First-principles data

DFT (r2SCAN) predicts that Y5Cu2Ag intermetallic (space group No. 140) has a mean Bader charge (Y) of 1.28 e, a mean Bader charge (Cu) of -2.04 e and a mean Bader charge (Ag) of -2.21 e. r2SCAN+rVV10 predicts that CoGa2Se4 (cobalt gallium selenide) (space group No. 164) has a density of 5.52 g/cm³, an energy above competing phases of 33 meV/atom, a cohesive energy of 3.68 eV/atom and a states at Fermi level of 0.17 per eV per atom. PBEsol+DMFT gives FeCoAl2 (space group Fm-3m) a largest lasting moment of a d shell in the paramagnet of 0.346 μB, a largest instantaneous moment of a d shell of 1.634 μB and a mass enhancement of the quasiparticles of 1.440. DFT (r2SCAN) predicts that Ba8Pd3Au2 intermetallic (space group No. 65) has a wavelength (dip in reflectance) of 480 nm and a reflectance (dip in reflectance) of 25 %. DFT (r2SCAN) predicts that TiMn3Ga2C2 (titanium manganese gallium carbide) (space group No. 156) has a mean interband ε2 from 800 to 2500 nm of 32. DFT (r2SCAN) predicts that Y2CuZn3 intermetallic (space group No. 25) has a permittivity at 633 nm (ε1) of -9.9 and a permittivity at 633 nm (ε2) of 9.8. r2SCAN+U gives TlNiTcF6 (space group Imma) a mean electron effective mass of 7.00 electron masses. DFT (r2SCAN) predicts that LuBiO3 (lutetium bismuth oxide) (space group No. 15) has a largest Pockels coefficient of 0.00 pm/V, a largest n3r of 0.00 pm/V and a largest n3r over the permittivity along the field of 0.00 pm/V. DFT (r2SCAN) predicts that Sr2(SO3)(SO4) (space group No. 8) has a bulk modulus of 38 GPa. DFT (r2SCAN) gives CsKNaP (space group P-3m1) a lowest optical phonon at the zone centre (negative if imaginary) of 40.45 cm⁻¹. r2SCAN+U predicts that Mg2WMoO6 (magnesium tungsten molybdenum oxide) (space group No. 14) has a field gradient Vzz (Mg) of -2.07 ×10²¹ V/m², a field gradient's asymmetry (Mg) of 0.15, a quadrupole coupling size (Mg) of 9.98 MHz, a highest NQR line (Mg) of 2.98 MHz, a field gradient Vzz (W) of 18.8 ×10²¹ V/m² and a field gradient's asymmetry (W) of 0.29. DFT-LDA predicts that GaAlAsSb (space group No. 156) has a calculated smallest direct gap of 0.326 eV. hybrid DFT (HSE06) gives ordered In0.5Ga0.5Te (space group No. 166) a density of states within about 0.2 eV of the Fermi level of 0.387 states/eV per atom and a mean Fermi velocity of 8.633 10⁵ m/s. rVV10 gives MgMnSi (magnesium manganese silicide) (space group No. 129) a lowest optical phonon at the zone centre (negative if imaginary) of 173.6 cm⁻¹. DFT (r2SCAN) gives an YGa2 contact on ZnO(0001) an interface energy of -2.55 J/m². r2SCAN+rVV10 predicts that R-3c InF3(0001) on P63/mmc MoTe2(0001) has a work of separation of 0.0730 J/m², a shortest distance across of 2.86 Å and an interface dipole of 1.39 eV. DFT (r2SCAN) gives Ca6Zr7Tc(BO3)14(12-32) (space group No. 148) (on: cation) an adsorption energy of CO on a metal or metalloid ion of -2.04 eV, an adsorption energy of H2O on a metal or metalloid ion of -0.93 eV and an adsorption energy of CO on a metal or metalloid ion less that of H2O of -1.12 eV. r2SCAN+rVV10 predicts that Pb3Po2I2 (space group No. 12) has a hole mass (along b) of 0.096 m_e, a hole mass (at 11° from a) of 0.20 m_e and a hole mass (at 11° from the normal to the ab plane) of 3.1 m_e. hybrid DFT (HSE06) predicts that NaTmGeO4 (space group No. 62) has an electronic permittivity of 2.95, a refractive index of 1.72, a birefringence of 0.034, a reflectance below the gap of 0.070 and an electronic polarisability of 8.80 Å³ per formula unit. PBEsol+SOC predicts that scheelite-type UGeO4 has a largest spin moment on one atom of 1.610 μB and a largest orbital moment on one atom, in size of 2.194 μB. DFT (r2SCAN) predicts that Y2Ru2Ga intermetallic (space group No. 71) has an electrons per atom (filled shells, Ga 4p) of 2.2 and a band centre from the Fermi level (filled shells, Ga 4p) of -2.76 eV. HSE06 with spin–orbit coupling gives ordered Ga0.5Al0.5O (space group No. 166) a undoped Seebeck coefficient with scattering by density of states (300 K) of 220 μV/K, a undoped Seebeck coefficient with scattering by density of states (600 K) of 160 μV/K and a undoped Seebeck coefficient with scattering by density of states (900 K) of 125 μV/K. hybrid DFT (HSE06) predicts that half-Heusler LiCaAs (space group F-43m) has a calculated band gap of 2.4 eV. BEEF-vdW gives CsTi3Bi5 intermetallic (space group No. 191) a bulk modulus of 22 GPa. DFT (PBEsol) predicts that Cd2NF (space group No. 227) has a volume of 14 Å³ per atom. DFT (r2SCAN) predicts that ZrPtZnIn intermetallic (space group No. 216) has a states at Fermi level with spin-orbit coupling of 0.36 per eV per atom. DFT (r2SCAN) predicts that Y3Ge2 (yttrium germanide) (space group No. 127) has an interband ε2 (0.5 eV) of 23, an interband ε2 (0.75 eV) of 26, an interband ε2 (1 eV) of 23, an interband ε2 (1.25 eV) of 17, an interband ε2 (1.5 eV) of 17 and an interband ε2 (2 eV) of 16. r2SCAN+U+rVV10 gives MnSnI4 (manganese tin iodide) (space group No. 12) a largest atomic moment of 4.64 μB, a magnetisation of 0.00 T and a lead of parallel spins over the best other order of -1 meV per magnetic atom. DFT (r2SCAN) predicts that the (001) facet of Fe2Ir3 intermetallic (space group No. 139) has a surface energy of 2.9 J/m². r2SCAN+rVV10 with HSE06 band edges predicts that the Y2C3(110)/Ca3PN(110) interface (remark: this method failed a lab check: a barrier's change between two metals on one substrate) has an electron barrier of 0.79 eV and a hole barrier of 0.82 eV. DFT (r2SCAN) predicts that Fe3Ir intermetallic (space group No. 225) has a calculated band gap of 0.0 eV. hybrid DFT (HSE06) predicts that CdZn4Se4Te (space group No. 44) (under 1.5 GPa) has a volume of 25 Å³ per atom.